formula; symmetry; case; method; remark; result
AgBSe2; P-1; -; r2SCAN with spin–orbit coupling; The undoped crystal's own electrons and holes change the coefficient by 10 μV/K or more up to 10¹⁸ per cm³ at 900 K, and the second set's often at heavier doping and lower temperature too. Those values hang on the gap, and on giving electrons and holes the same relaxation time. r2SCAN usually makes a gap too narrow. HSE06 gives these bands a gap of 1.67 eV; "intrinsic conductivity normalised by the relaxation time τ at 600 K 9.8e-05 ×10¹⁸ per Ω m s; intrinsic conductivity normalised by the relaxation time τ at 900 K 0.0071 ×10¹⁸ per Ω m s"
phoenicochroite (dilead chromate oxide); -; -; r2SCAN meta-GGA; -; "phonon cut-off frequency ν_max 956 cm-1; maximum longitudinal phonon frequency at the Gamma point 956 cm-1; phonon band centre 317 cm-1; Debye temperature from the mean lattice vibrational frequency 609 K; max. phononic bandgap width 373 cm-1; zero-point energy (ZPE) 59.0 meV atom⁻¹"
RhClI2; C2/m; nanosheet, 2L; HSE06+D3; -; cleavage energy E_cl 0.16 J/m^2
orthorhombic perovskite sodium metatantalate; Pnma; holes in the valence band; HSE06 with spin–orbit coupling; -; "Seebeck coefficient (1e+18 cm⁻³ doping, 300 K) 808 μV/K; Seebeck coefficient (1e+19 cm⁻³ doping, 300 K) 610 μV/K; Seebeck coefficient (1e+20 cm⁻³ doping, 300 K) 412 μV/K; Seebeck coefficient (1e+21 cm⁻³ doping, 300 K) 221 μV/K"
Al6Ru5Pt; Cmmm; -; r2SCAN meta-GGA; -; calculated band gap E_g 0.00 eV
Ga2Pt2MnTi; P-3m1; -; r2SCAN meta-GGA; -; net magnetic moment μ 0.45 Bohr magnetons per atom
AuAgSc2; P4/mmm; -; r2SCAN meta-GGA; -; "hyperbolic bandwidth 0.00 eV; average imaginary part of the interband relative permittivity (800–2500 nm) 17"
WBaNa2F8; P-1; -; r2SCAN+U; -; "density of states effective mass for electrons 25 m_0; 300 K effective density of conduction-band states N_C 3.2e+21 cm⁻³; energy difference from the first conduction band to the next with the same spin 0.98 eV; hole density-of-states effective mass 27 m_0; effective DOS N_v (T = 300 K) 3.5e+21 cm⁻³; energy separation to the next valence band of the same spin 0.24 eV"